First-principles data

optB86b-vdW gives BiIn3Cu4 (C2/c, #15) (remark: doubtful: it includes the strain energy of another functional's geometry) a configurational energy (Pmm2 ordering taken as zero) of -2.137 meV atom⁻¹.